DFT results

Ba2(PO4)I (P21/c) by DFT-r2SCAN => highest polar LO phonon frequency 1096 cm^-1
Ge2Te3 (P-31m) by DFT-r2SCAN => incompressibility 22 GPa
Mg8Pt2Ga (C2/m) by DFT-r2SCAN => main component Vzz of the EFG tensor at Ga 4.07 ×10²¹ V/m², ηQ(Ga) 0.94, unsigned quadrupole coupling constant (QCC) of Ga 16.8 MHz, highest-frequency Ga NQR line 9.56 MHz
Y2RuF2 (I4/mmm) by DFT-r2SCAN => ε″ (interband, 3 eV) 6.9, ε″ (interband, 5 eV) 3.7